With DFT-r2SCAN, we obtain for CaZn(NH2)2F2 (Cmcm, No. 63) a STH binding energy of 0.92 eV and a self-trapped hole level depth of 2.37 eV.